Computed values

Task: estimate the PBE result for Al2CuAg [Fm-3m, no. 225].
Answer: lowest zone-centre optic mode frequency (negative when imaginary) 86.85 cm-1

Q: What does PBE give for CsCl-type RuSi (+0.75% uniaxial strain parallel to [110])?
A: The lowest zone-centre optic mode frequency (negative when imaginary) is 203.0 cm-1.

Task: estimate the PET-OMAD-S (machine-learned potential) result for spinel MoLi2O4.
Answer: lowest zone-centre optic mode frequency (negative when imaginary) 178.3 cm-1, isotropic average of the lattice thermal conductivity tensor at 300 K 1.832 W m⁻¹ K⁻¹ and average κ_L at 300 K (isotopically pure) 1.877 W m⁻¹ K⁻¹

Q: What does CHGNet 0.3.0 (machine-learned potential) give for argutite (GeO2) (under biaxial strain of -3.6% in the (001) plane, other dimensions fixed)?
A: The lowest zone-centre optic mode frequency (negative when imaginary) is 73.51 cm-1.